Calculated properties

Ag4 Ge1 S6 Si1 (space group Cm) / DFT (PBEsol) / unit cell volume 504.8 Å³ / number of formula units Z 2 / volume per atom 21.03 Å³
Ba12MoSn2SbP12 (space group P1) / r2SCAN+rVV10 / conventional cell volume (28 atoms) 866.6 Å³
Na2 O6 Si1 U1 (space group I41/acd) / r2SCAN meta-GGA / unit cell volume (Z = 16) 2229 Å³ / volume per atom 13.93 Å³
Al1 B1 Co1 Fe1 (space group F-43m) / r2SCAN meta-GGA / unit cell volume 149.6 Å³ / number of atoms in the cell 16
C12H8Cl2N4Ni (space group P21/c) / r2SCAN+rVV10 / unit cell volume (Z = 2) 633.4 Å³
face-centered tetragonal In / HSE06 hybrid DFT / conventional cell volume 53.13 Å³ / number of atoms in the cell 2
B1 Bi1 S4 Sn1 (space group P21) / r2SCAN+rVV10 / conventional cell volume 325.8 Å³ / number of formula units Z 2 / volume per atom 23.27 Å³
thortveitite (Sc2Si2O7) / rigid-ion Morse (force field) / cell volume V (22 atoms) 256.5 Å³
BaPdBiO6 (space group P312) / DFT-LDA / conventional cell volume 140.0 Å³ / number of atoms in the cell 9
Rh3 Sn5 Y2 (space group Cmc21) / DFT (PBE) / volume of the conventional unit cell (40 atoms) 856.8 Å³
Ge1 Mn1 O3 (space group R3c) / PBEsol+U (remark: not the ground state) / cell volume V (hexagonal axes, Z = 6) 303.6 Å³ / volume per atom 10.12 Å³
Mo1 O6 Sr1 Te1 (space group P312) / SevenNet-0 (machine-learned potential) / unit-cell volume 135.2 Å³ / number of atoms in the cell 9
D03 Fe3Ge / r2SCAN meta-GGA / cell volume V 190.2 Å³ / number of formula units Z 4
TiS2 (space group Pbcn) / DFT (PBE) / volume of the unit cell (12 atoms) 232.0 Å³
Au6 Pd1 Ti1 (space group C2/m) / EAM (force field) / unit-cell volume (Z = 2) 271.2 Å³
Cu1 Ir2 Y3 (space group P4/mmm) / DFT-LDA / unit-cell volume 115.2 Å³ / number of formula units Z 1
ScHf3N4 (space group Cmmm) / r2SCAN meta-GGA / volume of the unit cell 184.2 Å³ / number of atoms in the cell 16 / volume per atom 11.51 Å³
Cl (space group Cmce) / PET-OMAD-S+D3(BJ) (machine-learned potential) (remark: doubtful: it relaxed to a cell whose proportions differ from the given one's by over 8%) / conventional cell volume (8 atoms) 190.4 Å³
Cd1 Cr1 O10 Si4 (space group P4/ncc) / SevenNet-0 (machine-learned potential) / unit-cell volume (Z = 4) 850.7 Å³ / volume per atom 13.29 Å³
Ca2 Ir1 La1 (space group Pnma) / DFT (PBEsol) / volume of the unit cell 468.7 Å³ / number of formula units Z 4
Cd1 Se2 Sn1 (space group R3m) / r2SCAN+D3(BJ) (remark: doubtful: two programs disagree under rev-vdW-DF2) / unit-cell volume (hexagonal axes) 361.6 Å³ / number of formula units Z 3
In7 Sn2 (space group P-31m) / AM05 / volume of the unit cell 232.4 Å³ / number of formula units Z 1
LaLi3Al2 (space group P6/mmm) / MS-PBEl / volume of the unit cell (6 atoms) 127.4 Å³
B2 H6 (space group P21/c) / r2SCAN+rVV10 / cell volume V (Z = 2) 139.7 Å³ / volume per atom 8.730 Å³